Simulation summary

Q: What does a learned potential, Reuss's bound at 300 K, on a structure that the potential relaxed and DFT didn't give for ScAlCO (space group R-3m)?
A: The Reuss bulk modulus at 300 K by a learned potential is 181.0 GPa.